Calculated properties

| formula | symmetry | system | method | remark | result | lab value |
|---|---|---|---|---|---|---|
| wurtzite gallium nitride | P63mc, hexagonal | interstitial P diffusion, q = -1 | r2SCAN meta-GGA | In r2SCAN a form with the displaced host atom further from the guest, or the host further rearranged, lies up to 0.5 eV below the lowest compact form | 2D migration barrier in the (0 0 1) plane 1.40 eV; upper-bound migration barrier for 3D percolation 1.64 eV | - |
| PbO | Pnma | - | r²SCAN+rVV10 | without LO-TO splitting | maximum zone-center phonon frequency (no LO-TO splitting) 532 cm⁻¹ | - |
| Sc3Te2S2 | C2/m, monoclinic | - | r2SCAN meta-GGA | - | atomic volume 23.8 Å³/atom | - |
| SrCa3Al8 | R3m | (01-12) surface, ending in SrCa over 2 Al and, on the other side, ending in 6 Al over 2 Ca | r2SCAN meta-GGA | - | γ_avg 0.99 J m⁻²; average isotropic surface stress (positive = tensile) 1.3 N/m | - |
| CuInS2 | R3m | electrons | HSE06 + spin-orbit coupling | - | thermoelectric power at 900 K and a carrier density of 1e+18 cm⁻³ -32 uV/K; thermoelectric power at 900 K and a carrier density of 1e+19 cm⁻³ -49 uV/K; thermoelectric power at 900 K and a carrier density of 1e+20 cm⁻³ -84 uV/K | - |
| scheelite-type calcium molybdate | - | - | HSE06 hybrid DFT | - | E_f -2.55 eV/atom | formation enthalpy = -1541.4 kJ/mol, or -2.6626 eV/atom (single crystal, 298 K) |
| Al7YN8 | Cm, monoclinic | - | r²SCAN, harmonic | - | highest lattice vibrational frequency from the r2SCAN meta-GGA 878 cm⁻¹; lowest r2SCAN vibrational frequency among modes that double the unit cell (negative for an imaginary mode) 103 cm⁻¹; ω_upper/ω_lower of the lowest phonon gap (r2SCAN, 1 if none) 1; volumetric lattice heat capacity CV/V at 298 K from r2SCAN harmonic phonons 2.338 MJ/(m³·K) | - |
| LSO | P21/c, monoclinic | - | r²SCAN+rVV10 | - | E_f -3.67 eV/atom | - |
| RuMn4Ta | F-43m, cubic | - | r2SCAN meta-GGA | - | μ_0M_s 0.16 T; spin polarization P at the Fermi energy 10 % | - |
| Au2Pd6BP | R-3, rhombohedral | - | r2SCAN meta-GGA | - | real part of the dielectric function at 633 nm -0.11; optical dielectric constant (imaginary part, 633 nm) 21 | - |
| In2Cu2Sb(1 1 0) surface | C2/m, monoclinic | 10.5 Å film | BEEF-vdW | - | near-Fermi-level density of states (DOS, window half-width ≈ 0.2 eV) 0.325 states/eV per atom | - |
| Ni2Mo3O8 | P63mc | - | r2SCAN meta-GGA | - | E_f -1.83 eV/atom | - |
| SrVTeO6 | P-31c | - | r2SCAN meta-GGA | - | mean Bader effective charge QB of Sr 1.72 e; mean Bader effective charge QB of V 2.21 e; mean Bader effective charge QB of Te 3.40 e; mean Bader effective charge QB of O -1.22 e | - |
| C4H8AsOPS2 | P-1, triclinic | - | r²SCAN+rVV10 | - | closest C–H contact distance 1.09 Å; closest P–O contact distance 1.50 Å; closest C–S contact distance 1.83 Å; closest As–S contact distance 2.25 Å | - |
| Ni2CaF6 | P-31m, trigonal | at 300 K | r²SCAN+U | - | median free path of the heat carriers 20 nm; median speed of heat-carrying phonons 2.6 km/s; median relaxation time τ of the heat carriers 6.5 ps | - |
| Au3Zr5(1 1 1) surface | P4/mmm, tetragonal | - | r2SCAN meta-GGA | perhaps lowered by a distortion | specific surface energy 1.66 J m⁻² | - |